{"formula": "MoCu8", "sg": "I4/mmm", "xc": "PET-MAD-S 1.6 (machine-learned potential)", "unit cell volume (Z = 2) [Å³]": 217.1, "volume per atom [Å³]": 12.06}
{"formula": "Cu2Ti", "sg": "Cmcm", "xc": "r2SCAN+SOC", "unit cell volume [Å³]": 156.7, "number of formula units Z": 4, "volume per atom [Å³]": 13.06}